{"compound": "AlGaAg2Se4", "space_group": "No. 82", "method": "r²SCAN", "bulk modulus [GPa]": 58}
{"compound": "quartz-type GeO2", "system": "V_{O}–Al_{Ge} center", "method": "HSE", "remark": "a lower state of Al_Ge–v_O(+2) may be missing", "binding energy Eb (Fermi level at the host's own trapped hole's level, positive = bound) [eV]": 0.17}